Computed values

Task: estimate the GGA-PBEsol result for RuCoNiSi6 (space group P3m1).
Answer: volume of the unit cell 121.1 Å³ and number of atoms in the cell 9

Q: What does rev-vdW-DF2 give for Bi4STe5 (space group Cm)?
A: The volume of the unit cell is 669.5 Å³ and the number of formula units Z is 2.

Q: What does r2SCAN+rVV10 give for Ti4Mo3Cu (space group Pmmm)?
A: The cell volume (Z = 1) is 121.8 Å³ and the volume per atom is 15.23 Å³.

Q: What does r²SCAN give for tetragonal elemental tantalum (space group P4_2/mnm)?
A: The unit cell volume (30 atoms) is 552.9 Å³.

Task: estimate the PET-OMat-S+D3(BJ) (machine-learned potential) result for C18H10F3NO6S4 (space group P-1).
Answer: unit cell volume (84 atoms) 982.3 Å³

Q: What does r²SCAN give for KPrGeSe4 (space group P21)?
A: The unit cell volume is 422.9 Å³ and the number of atoms in the cell is 14.

Q: What does r²SCAN give for Ni3Pt4 (space group R3)?
A: The volume of the unit cell (hexagonal axes) is 285.2 Å³ and the number of formula units Z is 3.

Q: What does GGA-PBEsol give for NiGaF6 (space group R-3) (remark: doubtful)?
A: The conventional cell volume (hexagonal axes) is 268.5 Å³, the number of atoms in the cell is 24 and the volume per atom is 11.19 Å³.

Task: estimate the r2SCAN+D4 result for divanadium pentoxide (space group I4/m).
Answer: unit cell volume (56 atoms) 776.2 Å³ and volume per atom 13.86 Å³

Task: estimate the r2SCAN+U result for CsMn2F6 (space group I-4m2).
Answer: unit cell volume 285.3 Å³ and number of atoms in the cell 18

Task: estimate the r2SCAN+U result for KCoCl3 (space group Pnma).
Answer: cell volume V (Z = 4) 460.8 Å³ and volume per atom 23.04 Å³

Q: What does r²SCAN give for HfCr2N (space group P4/nmm)?
A: The unit cell volume (8 atoms) is 94.60 Å³.

Task: estimate the r2SCAN+U result for LiMn(CO3)(SO4) (space group P2_1).
Answer: conventional cell volume (22 atoms) 284.7 Å³ and volume per atom 12.94 Å³

Q: What does GGA-PBEsol give for CsSn4Bi3 (space group P4/mmm)?
A: The conventional cell volume (8 atoms) is 289.6 Å³.

Q: What does HSE give for inverse spinel nickel gallium oxide (space group Imma)?
A: The volume of the conventional unit cell (Z = 4) is 282.0 Å³.

Task: estimate the HSE result for Ag8In3Sn (space group R3m).
Answer: unit cell volume (hexagonal axes) 737.6 Å³, number of formula units Z 3 and volume per atom 20.49 Å³

Q: What does r²SCAN give for Cu2Sn3 (space group P63/mmc)?
A: The unit cell volume is 206.5 Å³ and the number of atoms in the cell is 10.

Task: estimate the r2SCAN+SOC result for zinc metatitanate (space group Pnma).
Answer: unit cell volume 198.2 Å³ and number of atoms in the cell 20

Task: estimate the PET-OMat-S (machine-learned potential) result for Pb3Sn2S5 (space group C2/m).
Answer: volume of the unit cell (Z = 2) 524.1 Å³

Q: What does r2SCAN+D4 give for C18H12Br4 (space group P-1)?
A: The volume of the unit cell (34 atoms) is 434.0 Å³.

Task: estimate the r2SCAN+rVV10 result for Nb3Se5Br7 (space group P21/m).
Answer: cell volume V 814.8 Å³ and number of formula units Z 2

Task: estimate the r²SCAN result for ThAsH (space group P6_3/mmc).
Answer: volume of the conventional unit cell (6 atoms) 111.5 Å³ and volume per atom 18.59 Å³

Q: What does MS0 give for CdAl2SeTe3 (space group P1)?
A: The volume of the conventional unit cell (Z = 1) is 220.1 Å³ and the volume per atom is 31.45 Å³.

Task: estimate the GGA-PBEsol result for GaAlSb2 (space group P-4m2).
Answer: unit-cell volume 115.9 Å³, number of formula units Z 1 and volume per atom 28.98 Å³

Q: What does GGA-PBEsol give for Mg2CdO3 (space group P-3m1)?
A: The unit cell volume (6 atoms) is 63.53 Å³.

Task: estimate the DFT-LDA result for Mg2PbO4 (space group C2/m).
Answer: cell volume (14 atoms) 166.7 Å³

Task: estimate the DFT-LDA result for TiClI3 (space group P6_3mc).
Answer: cell volume V 364.2 Å³ and number of formula units Z 2

Q: What does MACE-MPA-0 (machine-learned potential) give for Hf2PtAu (space group Cmmm)?
A: The volume of the unit cell (Z = 2) is 152.5 Å³.

Task: estimate the SevenNet-l3i5+D3(BJ) (machine-learned potential) result for H16As3PF4 (space group Cm).
Answer: unit-cell volume 1014 Å³, number of atoms in the cell 48 and volume per atom 21.12 Å³

Q: What does HSE give for RbLiCrO4 (space group P31c)?
A: The unit-cell volume (14 atoms) is 234.3 Å³.

Q: What does GFN1-xTB (tight binding) give for InGa4AlNP5 (space group Cm)?
A: The cell volume (24 atoms) is 506.3 Å³ and the volume per atom is 21.10 Å³.

Q: What does GGA-PBEsol give for zinc-blende SiGe?
A: The unit cell volume is 170.1 Å³ and the number of atoms in the cell is 8.